Compound & Symmetry & Method & Result \\
\hline
ordered Ta₂W₀.₅Mo₀.₅ & P4/mmm, no. 123 & r²SCAN & mean atoms-in-molecules (AIM) charge on Ta 0.35 e; mean atoms-in-molecules (AIM) charge on W -0.79 e; mean atoms-in-molecules (AIM) charge on Mo -0.61 e \\
Y₁₀Ge₃As₃ & P6̄2m, no. 189 & r²SCAN & mean atoms-in-molecules (AIM) charge on Y 1.40 e; mean atoms-in-molecules (AIM) charge on Ge -2.29 e; mean atoms-in-molecules (AIM) charge on As -2.09 e \\
Y3ScAs4 & Cmmm & r²SCAN & mean atoms-in-molecules (AIM) charge on Y 1.82 e; mean atoms-in-molecules (AIM) charge on Sc 1.71 e; mean atoms-in-molecules (AIM) charge on As -1.79 e \\
HfIrCuSn & F4̄3m, no. 216 & r²SCAN & mean atoms-in-molecules (AIM) charge on Hf 1.66 e; mean atoms-in-molecules (AIM) charge on Ir -1.81 e; mean atoms-in-molecules (AIM) charge on Cu -0.16 e; mean atoms-in-molecules (AIM) charge on Sn 0.31 e \\